DFT results

With r2SCAN, we obtain for MgCd5 (No. 189) a volume of the unit cell (Z = 1) of 128.3 Å³. Calculations on YLa2Ga3 (P4/mmm) with MACE-MPA-0 (machine-learned potential) yield a cell volume (Z = 1) of 152.7 Å³ and a volume per atom of 25.45 Å³.